Calculated properties

Ca3CoGaO6 (space group R-3c); r²SCAN; formation energy -2.56 eV atom⁻¹
Li4Al6O9 (space group P3m1), spin polarization neglected; r²SCAN; formation energy -2.73 eV atom⁻¹
chalcopyrite silver aluminum telluride; PBE+D3; formation energy -0.30 eV atom⁻¹
RbCd2AsS (space group I-4m2); PBE+D3(BJ) (remark: doubtful: it includes the strain energy of another functional's geometry); formation energy -0.44 eV atom⁻¹
CoMn2F6 (space group P42/mnm); r²SCAN+U; formation energy -2.75 eV atom⁻¹
Ta3TiC4 (space group Pm-3m); GGA-PBEsol; formation energy -0.78 eV atom⁻¹
Li2V5O12 (space group P1); r²SCAN+U; formation energy -2.39 eV atom⁻¹
CsRbNaSb (space group F-43m); r²SCAN+rVV10; formation energy -0.54 eV atom⁻¹
CaNiZnSi2 (space group I-4m2); r²SCAN; formation energy -0.49 eV atom⁻¹
alpha-rhombohedral boron; GGA-PBE; formation energy 0.00 eV atom⁻¹; vs measured: B (amorphous): formation enthalpy = 0.9 kcal/mol, or 0.039 eV/atom (298 K)
Si4GeC3 (space group P-43m); r²SCAN; formation energy 0.16 eV atom⁻¹
SF2 (sulfur difluoride) (space group P41212); r²SCAN+D4; formation energy -1.09 eV atom⁻¹
La3Sn (space group Pm-3m); r²SCAN; formation energy -0.56 eV atom⁻¹
RbCaI3 (space group R-3); r²SCAN+rVV10; formation energy -1.77 eV atom⁻¹
NiPdGe (space group P-62m); r²SCAN; formation energy -0.40 eV atom⁻¹
CoRh (space group Pmmn); GGA-PBEsol; formation energy 0.07 eV atom⁻¹